First-principles data

- a-C54Si46 (density 2.572 g/cm³): r2SCAN+rVV10 (remark: a learned potential made the glass; the glass is under strong stress; this method failed its lab check; its conductivities tend to be low) κAF at 300 K 1.31 W m⁻¹ K⁻¹, thermal diffusivity (300 K) 0.652 mm²/s
- C3H7N9O in P2_1/c: r2SCAN+rVV10 energy above hull (E_hull) 257 meV per atom, cohesive energy 4.34 eV/atom, ρ_calc 1.70 g/cm^3
- ZnGaPS in R3m: r²SCAN (remark: with a line 98% as strong at 308 cm⁻¹) ν of the most intense IR absorption 375 cm⁻¹
- EuIrGe3 in I4mm, 151Eu Mössbauer spectrum: r²SCAN Eu Mössbauer shift δ (w.r.t. EuF3) -9.8 mm/s, Eu quadrupole interaction eQV_zz 3.68 mm/s, electric field gradient Vzz at Eu 2.93 ×10²¹ V/m², (Vxx − Vyy)/Vzz at the Eu site 0.01
- delafossite CuInO2 in R-3m, chlorine dopant on an oxygen site, at the allowed chemical potentials that minimize its formation energy: r2SCAN with HSE06 band edges formation energy (charge +1, Fermi level at VBM) 1.50 eV, formation energy (charge 0, Fermi level at VBM) 3.08 eV, formation energy (charge -1, Fermi level at VBM) 5.10 eV
- Ca3Ag3Zn2 in Cmcm: r²SCAN C11 74.5 GPa, C12 37.4 GPa, C13 39.8 GPa, C22 71.6 GPa, C23 33.3 GPa, C33 72.5 GPa
- Zr2PtS6 in P-3m1, +3% strain along the [1-100] axis, no transverse cell relaxation: rVV10 frequency of the lowest Γ-point optical mode (negative values denote imaginary frequencies) 24.74 cm⁻¹
- Nd2Co2In(201) in P4/mbm: r²SCAN specific surface energy 1.07 J/m2
- Na2Al2Te3S in C2: r2SCAN+rVV10 calculated minimum vertical band gap in the presence of SOC 2.87 eV
- Ba3YZn4 in P4/mmm: r²SCAN Drude plasma frequency 3.77 eV, vF,rms 5.23 ×10⁵ m/s, ρ0 × λ 18.7 ×10⁻¹⁶ Ω m², minimum plasma energy ħω_p 1.89 eV, maximum plasma frequency 4.43 eV, resistivity–mean free path product along the best axis 13.8 ×10⁻¹⁶ Ω m²
- NiScTeO6 in P4_2nm: r2SCAN+U phonon free energy Fph(50 K) 72 meV per atom, phonon free energy Fph(100 K) 71 meV per atom, phonon free energy Fph(200 K) 64 meV per atom, phonon free energy Fph(298 K) 50 meV per atom, phonon free energy Fph(600 K) -27 meV per atom, phonon free energy Fph(1000 K) -185 meV per atom
- GdWN3 in P2_1/m: r²SCAN C46 -8.3 GPa
- Rh3Pt7(100) in C2/m, 20.6 Å thick: PET-MAD-S 1.6 (machine-learned potential) specific surface energy 2.24 J/m2
- Sc2MnNiO6 in P2_1/c, neutral oxygen monovacancy (site 2 of 3), periodic cell with 40 atoms: r²SCAN (remark: not the ground state) average outward displacement of the defect's nearest neighbors -0.001 Å, maximum atomic displacement in the host lattice 0.178 Å
- Pb2CuCl6 in P21/c: r2SCAN+U+rVV10 fully spin-polarised energy range at the top of the valence band 0.10 eV, opposite-spin conduction band edge above the CBM 2.70 eV
- EuMn2As2 in P-3m1, 151Eu Mössbauer spectrum: r²SCAN Eu Mössbauer shift δ (w.r.t. EuF3) -10.2 mm/s, Eu quadrupole interaction eQV_zz -1.47 mm/s, electric field gradient Vzz at Eu -1.17 ×10²¹ V/m², (Vxx − Vyy)/Vzz at the Eu site 0.00
- LuMnInSe3 in Cmcm: r2SCAN+rVV10 shortest Mn–Se distance 2.47 Å, shortest Lu–Se distance 2.81 Å, shortest In–Se distance 3.27 Å
- Sr2AgGa3Ge4 in P-4m2: r²SCAN average QTAIM charge of Sr 1.42 e, average QTAIM charge of Ag -0.35 e, average QTAIM charge of Ga 0.02 e, average QTAIM charge of Ge -0.63 e
- Gd4N2SeS2 in C2/m: r²SCAN calculated Eg 1.60 eV
- La4C7 in P2_1/c: r²SCAN shortest C–C distance 1.32 Å, shortest La–C distance 2.60 Å
- CaLuCuSe2S in Cmcm: r²SCAN electron effective mass along [100] 0.34 m_e, electron effective mass along [010] 0.86 m_e, me*[001] 0.99 m_e
- ZrCu3Zn2 in P6_3/mmc: r²SCAN hyperbolic bandwidth 0.00 eV, avg. Im ε_inter for λ from 800 to 2500 nm 42
- Ta7Nb(100) in I4/mmm, 9.3 Å thick: vdW-DF2 work function φ 4.98 eV
- Li2EuGeO2S2 in C2: r²SCAN average atomic basin volume of lithium from Bader analysis 3.5 Å3, average atomic basin volume of europium from Bader analysis 20.3 Å3, average atomic basin volume of germanium from Bader analysis 10.2 Å3, average atomic basin volume of oxygen from Bader analysis 17.6 Å3, average atomic basin volume of sulfur from Bader analysis 30.0 Å3
- Zr4Rh3Ge in Pm: r²SCAN electron occupation of the 4d subshell per zirconium atom 2.9, centroid of the occupied Zr 4d PDOS (EF = 0) -2.40 eV, electron occupation of the 4d subshell per rhodium atom 8.3, centroid of the occupied Rh 4d PDOS (EF = 0) -2.98 eV, electron occupation of the 4s subshell per germanium atom 1.4, centroid of the occupied Ge 4s PDOS (EF = 0) -9.18 eV
- AgBi6S9 in C2/m, neutral silver monovacancy, Ag-rich growth conditions: r2SCAN+rVV10 ΔEf without atomic relaxation 0.17 eV
- amorphous Ge35Sb31Se25S9: r2SCAN+rVV10 (remark: a learned potential made the glass) harmonic specific heat at 100 K 0.204 J/(g K), harmonic specific heat at 150 K 0.243 J/(g K), harmonic specific heat at 200 K 0.261 J/(g K), harmonic specific heat at 250 K 0.271 J/(g K), harmonic specific heat at 300 K 0.276 J/(g K), harmonic specific heat at 400 K 0.282 J/(g K)
- In3GaO6 in Ia-3: GW (G0W0@r2SCAN) calculated Eg 3.07 eV
- Mg2InSbN4 in Pmn2_1, zinc dopant on an indium site, μi fixed by the host's decomposition phases: r2SCAN with HSE06 band edges formation energy (charge +2, Fermi level at VBM) 1.44 eV, formation energy (charge +1, Fermi level at VBM) 2.08 eV, formation energy (charge 0, Fermi level at VBM) 1.83 eV, formation energy (charge -1, Fermi level at VBM) 2.62 eV
- La2NiZn in Amm2, pressurized to 4.5 GPa: r²SCAN atomic volume 23.2 Å3/atom
- NbAu3 in I4/mmm: G0W0@r2SCAN τe at 2 eV (G₀W₀) 2.62 fs, inelastic mean free path of electrons at 2 eV from one-shot GW 1.9 nm, inelastic mean free path of electrons at 5 eV from one-shot GW 1.2 nm, G0W0 hole lifetime at 2 eV 6.4 fs, inelastic scattering length of holes at 2 eV in the G0W0 approximation 4.2 nm
- MgTiNi2Sn2 in R3m: r²SCAN electric field gradient Vzz at Mg -0.08 ×10²¹ V/m², (Vxx − Vyy)/Vzz at the Mg site 0.00, magnitude of e²qQ/h at the Mg site 0.396 MHz, highest NQR transition frequency for Mg 0.119 MHz, electric field gradient Vzz at Ti 0.69 ×10²¹ V/m², (Vxx − Vyy)/Vzz at the Ti site 0.00